Calculated properties

Calculations on CsFe2SbP (Cmcm) with PBEsol+SOC (remark: another spin order may be lower) yield a total magnetic moment of 1.22 μB per formula unit.

With r2SCAN, we obtain for Cs3S3Ti (C2/m, monoclinic) a M_tot of 0.00 μB per formula unit.

Calculations on LiBi3 (P4/mmm) with r²SCAN+rVV10 yield a magnetic moment of 0.00 μB per formula unit.

Calculations on Ca2Ge2Hf2O (I4/mmm, tetragonal) with r2SCAN yield a total spin moment per formula unit of 0.51 μB.

Calculations on stannite-type Ag2S4SnZn with HSE06 yield a total magnetic moment of 0.00 μB/formula unit.

With r2SCAN, we obtain for NScTi (Imma, orthorhombic) a total spin moment of 0.00 μB per formula unit.

Calculations on BCoFe (Ima2, orthorhombic) with PBEsol yield a magnetic moment of 2.90 μB per formula unit.

With vdW-DF-cx, we obtain for BiScSe3 (R3m, rhombohedral) a magnetic moment of 0.00 μB/formula unit.

With r2SCAN, we obtain for ErGa4 (Cmmm, orthorhombic) (remark: 4f moments left out) a magnetic moment per formula unit of 0.00 μB.

With r²SCANh, we obtain for As5Ga5Si2 (P-42_1c, tetragonal) a net magnetic moment of 0.00 μB per formula unit.

Calculations on Bi2FeO6Sc (R3, rhombohedral) with PBE+U (remark: not the ground state) yield a magnetic moment of 5.0 μB/formula unit.

Calculations on Ca2MgO6W (P2_1/c, monoclinic) with r2SCAN yield a magnetic moment of 0.00 μB/formula unit.

Calculations on S2SeSnTeV (Cm, monoclinic) with r2SCAN (remark: another spin order may be lower) yield a net moment per formula unit of 1.31 μB.

Calculations on LaLuO3 (R-3, rhombohedral) with r²SCANh yield a total spin moment of 0.00 μB per formula unit.

With HSE06, we obtain for cubic double perovskite Ba2O6TaYb a total spin moment of 1.0 μB per formula unit.

Calculations on Zn2GaO2N (P3m1) with HSE06 yield a net magnetisation per formula unit of 0.00 μ_B.